1. SrNbTeO6 (P-31c): DFT (r2SCAN) resistivity times mean free path along worst axis 592 ×10⁻¹⁶ Ω m²